Q: What does r2SCAN+rVV10 give for MgI₂·2H₂O (C2/m)?
A: The crystallographic density Dx is 3.36 g/cm^3, the formation energy ΔEcp relative to the most competing phases is 0 meV/atom and the cohesive energy Ec is 3.38 eV/atom.

Task: estimate the r2SCAN+U result for GeMoO2 (P2/c).
Answer: crystallographic density Dx 6.15 g/cm^3

Q: What does r²SCAN give for LiPd2In4 (P4/mmm)?
A: The crystallographic density Dx is 8.32 g/cm^3, the formation energy ΔEcp relative to the most competing phases is 8 meV/atom, the cohesive energy Ec is 3.28 eV/atom and the total density of states (TDOS) at EF is 0.28 per eV per atom.

Task: estimate the r2SCAN+D4 result for As₄Se₂S₃ (C2/c).
Answer: crystallographic density Dx 3.94 g/cm^3 and formation energy ΔEcp relative to the most competing phases 92 meV/atom

Task: estimate the r²SCAN result for Sc3Rh2PtGa3 (P-62m) (remark: elastically unstable).
Answer: crystallographic density Dx 8.10 g/cm^3

Q: What does r²SCAN give for MgInSi (P2₁/m)?
A: The crystallographic density Dx is 4.22 g/cm^3, the formation energy ΔEcp relative to the most competing phases is 81 meV/atom, the cohesive energy Ec is 2.95 eV/atom and the total density of states (TDOS) at EF is 0.26 per eV per atom.

Task: estimate the r2SCAN+rVV10 result for CaCdSiS₄ (Ama2).
Answer: crystallographic density Dx 3.32 g/cm^3, formation energy ΔEcp relative to the most competing phases 9 meV/atom and cohesive energy Ec 4.23 eV/atom

Q: What does r²SCAN give for Y₂NbRu₂ (C2/c)?
A: The crystallographic density Dx is 7.35 g/cm^3, the formation energy ΔEcp relative to the most competing phases is 6 meV/atom, the cohesive energy Ec is 5.79 eV/atom and the total density of states (TDOS) at EF is 0.73 per eV per atom.

Q: What does r²SCAN give for SrV₂O₆ (C222)?
A: The crystallographic density Dx is 3.65 g/cm^3.

Task: estimate the r²SCAN result for Y2Cu2Te (P-6m2).
Answer: crystallographic density Dx 6.198 g/cm^3, mean nearest-neighbor separation 2.789 Å, unit-cell parameter a 4.122 Å, cell parameter along the c axis 7.876 Å and average Cu-site bond length (3 nearest neighbors) 2.380 Å

Q: What does r2SCAN+U+rVV10 give for Ti₃TeCl₇ (P3m1)?
A: The crystallographic density Dx is 3.05 g/cm^3 and the E_form (SOC) is -1.698 eV/atom.

Q: What does r²SCAN give for Ru₄B (P-6m2)?
A: The crystallographic density Dx is 11.34 g/cm^3, the formation energy ΔEcp relative to the most competing phases is 47 meV/atom, the cohesive energy Ec is 6.37 eV/atom and the total density of states (TDOS) at EF is 0.60 per eV per atom.